DFT results

Cs3RbRh2O6 [No. 12]; r2SCAN+rVV10; calculated direct gap E_g^dir: 0.62 eV
Ga2ZrI6 [No. 148]; r2SCAN+rVV10; calculated direct gap E_g^dir: 1.28 eV; bandgap calculated with spin–orbit coupling (SOC): 1.23 eV